Simulation summary

GaCoF6 [R-3, #148] by DFT-LDA (remark: another spin order may be lower) → total spin moment 4.00 μB/formula unit
CsPuCl5 [C2/c, #15] by r2SCAN+rVV10 → total spin moment 4.00 μB/formula unit
Mn7Ni [Im-3m, #229] by r²SCAN (remark: another spin order may be lower) → total spin moment 27.64 μB/formula unit
SbAsO3 [P21/c] by r2SCAN+D3 → total spin moment 0.00 μB/formula unit
Sr3ZrAs2S2 [R-3m, #166] by HSE → total spin moment 0.00 μB/formula unit
CuTiO2(TeO3) [P212121] by r2SCAN+rVV10 → total spin moment 0.00 μB/formula unit
MgMnZn8O10 [P3m1, #156] by r²SCAN (remark: another spin order may be lower) → total spin moment 4.98 μB/formula unit
CuAlF5 [Immm] by r²SCAN (remark: other calculations of this phase find no net moment) → total spin moment 1.00 μB/formula unit
Al11O15N [Cm, #8] by r2SCAN+rVV10 → total spin moment 0.00 μB/formula unit
TlTaF6 [R-3m, #166] by r²SCAN → total spin moment 0.00 μB/formula unit
LuPdCd [P-62m] by GGA-PBE → total spin moment 0.00 μB/formula unit
KCuZnTe2 [I-4m2, #119] by HSE → total spin moment 0.00 μB/formula unit
cubic perovskite RbSrF3 by r²SCAN → total spin moment 0.00 μB/formula unit
Ag2CuPO4 [P4/nmm, #129] by r2SCAN+rVV10 (remark: the magnetic order is undecided) → total spin moment 0.12 μB/formula unit
La8Fe2Co [P-1] by r²SCAN → total spin moment 0.00 μB/formula unit
AlPS4 [Cmcm] by optB86b-vdW → total spin moment 0.00 μB/formula unit
Na5NiO2(CO3) [Pmm2, #25] by r2SCAN+U → total spin moment 0.00 μB/formula unit
HfSe5 [Cmcm] by r2SCAN+D4 → total spin moment 0.00 μB/formula unit
Ti6Sn2As [P-62m, #189] by r²SCAN → total spin moment 0.00 μB/formula unit
CaCN2 [P63/mmc] by GGA-PBEsol → total spin moment 0.00 μB/formula unit
CsWBr6 [I-4m2, #119] by r²SCAN (remark: the magnetic order is undecided) → total spin moment 1.00 μB/formula unit
ScMn3S4 [R-3m, #166] by HSE → total spin moment 0.00 μB/formula unit
CaPr3Ga2 [P-3m1, #164] by r²SCAN (remark: 4f moments left out; the magnetic order is undecided) → total spin moment 0.75 μB/formula unit
MnPt7Ge2 [I4/mmm, #139] by r²SCAN (remark: other calculations of this phase find no net moment) → total spin moment 4.51 μB/formula unit